formula  symmetry  method  result
Sc4AuSnC2  P-6m2, hexagonal  r2SCAN meta-GGA  energy of formation -0.75 eV/atom
TiV2B  Cmcm, orthorhombic  r2SCAN meta-GGA  field gradient Vzz (Ti) 2.83 ×10²¹ V/m²; field gradient's asymmetry (Ti) 0.86; quadrupole coupling size (Ti) 16.9 MHz; highest NQR line (Ti) 3.33 MHz; field gradient Vzz (V) -2.05 ×10²¹ V/m²; field gradient's asymmetry (V) 0.95
Sr2PdSn6  Cmce  DFT (PBEsol)  shear modulus 27 GPa; Young's modulus 69 GPa
Y4NS2  R-3m, rhombohedral  HSE06 hybrid DFT  computed band gap 0.00 eV